DFT results

formula; space group; functional; result
Cs3K3H4F2; C2; DFT (PBEsol); "conventional cell volume 600.8 Å³; number of formula units Z 2; volume per atom 25.03 Å³"
Fe2PtPd3Rh2; Pmmm; DFT (PBEsol); "cell volume V 110.0 Å³; number of atoms in the cell 8"
MgZnHfTiN4; P2/m; DFT (r2SCAN); "unit cell volume 83.92 Å³; number of formula units Z 1"
CdZrO3; R3c; SevenNet-0+D3(BJ) (machine-learned potential); "unit cell volume (hexagonal axes) 398.7 Å³; number of formula units Z 6"
Ir2Bi5O12; C2/m; MACE-MPA-0 (machine-learned potential); "unit cell volume 569.2 Å³; number of formula units Z 2"
Ti2Rh2Co3Ni; Fmmm; HISS; unit cell volume (32 atoms) 381.2 Å³
ordered Sn0.5Ge0.25Si0.25O2; C2/m; DFT (r2SCAN); "volume of the conventional unit cell (24 atoms) 246.9 Å³; volume per atom 10.29 Å³"
Ca2PtN2; I4/mmm; r²SCAN-L; volume of the conventional unit cell (Z = 2) 159.4 Å³
Sr2NiWO6; I4/m; r²SCAN+U; unit cell volume (Z = 2) 245.8 Å³
Y5ZrN6; C2/m; DFT (r2SCAN); "conventional cell volume (Z = 2) 338.2 Å³; volume per atom 14.09 Å³"
fcc Cu; -; DFT (PBE); "volume of the conventional unit cell 47.58 Å³; number of atoms in the cell 4"
Hg3InS4; I-42m; DFT (PBEsol); unit cell volume (Z = 2) 418.4 Å³